Computed values

crystal  symmetry  system  functional  remark  result
Cd₂ZnTe₃  Cc  Sm-for-Cd substitution, site 4a at 0 0.08 0  r2SCAN+rVV10 with HSE06 band edges  4f levels left out  charge-state transition level (1+/0) referenced to the VBM 1.75 eV; donor ionization energy (1+/0) 0.01 eV
Sn₂PtSe₆  P-31m  +0.75% biaxial strain in the (0001) plane  DFT (LDA)  -  calculated electronic band gap 0.30 eV
BaSrBiInO₆  F-43m  -  DFT-r2SCAN  -  mass per unit volume 7.23 g/cc
Hg₂SiP₂S  I-4m2  -  DFT-r2SCAN  -  formation energy -0.07 eV atom⁻¹